Y2Se3 (diyttrium triselenide) (C2/m) by r2SCAN+rVV10 -> cell volume 1420 Å³, number of atoms in the cell 50
K2AgCl (Cmcm) by DFT-PBEsol -> unit cell volume 529.6 Å³, number of formula units Z 4
VSeSH (Pm) by MACE-MPA-0+D3(BJ) (machine-learned potential) -> volume of the conventional unit cell (8 atoms) 114.8 Å³
LiIn2Al3S8 (Imm2) by r2SCAN+rVV10 -> volume of the unit cell (Z = 2) 547.4 Å³
2H-strontium nickelate by DFT-HSE06 -> volume of the unit cell 118.8 Å³, number of formula units Z 2, volume per atom 11.88 Å³
Hg2AgInSe4 (I-42m) by DFT-PBEsol -> volume of the conventional unit cell 448.9 Å³, number of formula units Z 2
ScMgCo4B4 (P4/mmm) by DFT-r2SCAN -> conventional cell volume (Z = 1) 98.70 Å³, volume per atom 9.870 Å³
W2AgRh (Pmm2) by r2SCAN+SOC -> unit cell volume 61.28 Å³, number of atoms in the cell 4
SrPd4Bi2 (P42/mnm) by PET-OMat-S (machine-learned potential) -> conventional cell volume (14 atoms) 307.4 Å³, volume per atom 21.95 Å³
Ba2Pt4AsP (F222) by DFT-r2SCAN -> unit cell volume 862.7 Å³, number of formula units Z 4
V5Cr4Zn (P4/mmm) by DFT-PBEsol -> unit cell volume (Z = 1) 122.2 Å³, volume per atom 12.22 Å³
Ba4Ta2O9 (P-3c1) by DFT-r2SCAN -> volume of the unit cell (Z = 2) 518.7 Å³
CoPt2Pd2 (I4mm) by SevenNet-l3i5 (machine-learned potential) -> volume of the unit cell (10 atoms) 146.5 Å³
ScAlO3 (scandium orthoaluminate) (Pm-3m) by DFT-PBEsol -> conventional cell volume 47.10 Å³, number of atoms in the cell 5
Sc3AlN4 (C2/m) by PET-OMAD-S (machine-learned potential) -> cell volume V 167.5 Å³, number of formula units Z 2
Ge2Bi2Te3Se3 (Cm) by MACE-MPA-0+D3(BJ) (machine-learned potential) -> volume of the unit cell 600.9 Å³, number of formula units Z 2
Mn3GaC (Pm-3m) by DFT-r2SCAN -> cell volume V 62.95 Å³, number of atoms in the cell 5, volume per atom 12.59 Å³
ClF5 (chlorine(V) fluoride) (Cmc21) by r2SCAN+D3(BJ) (remark: doubtful: two programs disagree under rev-vdW-DF2) -> cell volume 319.7 Å³, number of formula units Z 4
LaSeF (Cmcm) by PET-MAD-S 1.6 (machine-learned potential) -> unit cell volume 322.1 Å³, number of formula units Z 4
NiCu8Pt3 (I-4m2) by DFT-PBE -> unit cell volume (Z = 2) 313.4 Å³
Cd12Ge17B8O58 (P-4) by RPBE -> unit cell volume (Z = 1) 1134 Å³
YAgTe2 (P2/m) by rMS-RPBEl -> unit cell volume 253.6 Å³, number of atoms in the cell 8
AlSc4N5 (R-3m) by DFT-PBEsol -> unit-cell volume (hexagonal axes) 317.4 Å³, number of formula units Z 3
GaAlP2 (R-3m) by DFT-r2SCAN -> volume of the conventional unit cell (hexagonal axes) 498.4 Å³, number of formula units Z 6, volume per atom 20.77 Å³
LiInS2 (lithium indium disulfide) (P-4m2) by DFT-r2SCAN -> unit cell volume (4 atoms) 90.43 Å³
C2H4N2O2 (P21/c) by rVV10 -> volume of the conventional unit cell 176.3 Å³, number of atoms in the cell 20
Sn2GeSi2C (Cm) by DFT-HSE06 -> cell volume V (Z = 2) 250.3 Å³
Mn3B4 (Immm) by DFT-PBEsol -> volume of the conventional unit cell (14 atoms) 108.0 Å³, volume per atom 7.715 Å³
Nb5Co4Ge (C2/m) by DFT-r2SCAN -> volume of the conventional unit cell 578.8 Å³, number of atoms in the cell 40
Sr(NO3)2 (strontium dinitrate) (Pa-3) by r2SCAN+rVV10 -> conventional cell volume 456.1 Å³, number of atoms in the cell 36
C1b MnNiSb by DFT-r2SCAN -> unit cell volume 204.4 Å³, number of formula units Z 4
ZrTi3O8 (Cmmm) by rigid-ion Morse (force field) -> unit cell volume 265.0 Å³, number of formula units Z 2, volume per atom 11.04 Å³